Calculated properties

| formula | space group | theory | remark | net moment per formula unit [μB] |
|---|---|---|---|---|
| monoclinic LiPH2S2 | C2/m | r2SCAN+D4 | - | 0.00 |
| RaTe2 | I4/mcm | r2SCAN+rVV10 | - | 0.00 |
| cubic InAl3As4 | P-43m | HSE | - | 0.00 |
| tetragonal Ag4VO4 | I-4 | r²SCAN | - | 0.00 |
| rhombohedral Co4Fe | R-3m | r²SCAN | - | 10.02 |
| CoGa3 | P42/mnm | optB86b-vdW | - | 0.00 |
| half-Heusler yttrium palladium bismuthide | - | GGA-PBE | - | 0.00 |
| Pr2BiN | P4/nmm | r²SCAN | 4f moments left out | 0.00 |
| HfNb3Fe8 | P3m1 | r²SCAN | - | 16.79 |
| tetragonal silver(II) oxide | - | r²SCAN | - | 0.00 |
| tetragonal KNaTiF6 | P4/nmm | GGA-PBEsol | - | 0.00 |
| cubic PuGeF6 | Fm-3m | r²SCAN | - | 0.00 |
| Sm2ZnIn | P4/mmm | DFT-LDA | another spin order may be lower | 11.95 |
| Bi2Te3 | Immm | HSE06+D3 | - | 0.00 |
| orthorhombic Cs2SnAs2 | Ibam | HSEsol | - | 0.00 |
| orthorhombic AuTe2I | Pmma | r2SCAN+rVV10 | - | 0.00 |
| monoclinic AgScV2O7 | P21/c | HSE | - | 0.00 |
| orthorhombic LiMnRhO4 | Imma | r²SCAN | other calculations of this phase find no net moment | 3.00 |
| tetragonal LaBi2O3Cl3 | P4/nmm | HSE | - | 0.00 |
| CeIrGe | Pnma | r²SCAN | - | 0.85 |
| Sc2MnFeAu8 | I4/mmm | LDA (VWN) | another spin order may be lower | 7.00 |
| monoclinic chromium(II) sulfide (CrS) | C2/c | GGA-PBEsol | in its own antiferromagnetic order | 0.00 |
| cubic LiFe2Pt | F-43m | r²SCAN | - | 6.07 |
| NbMnC | Pnc2 | GGA-PBE | another spin order may be lower | 1.42 |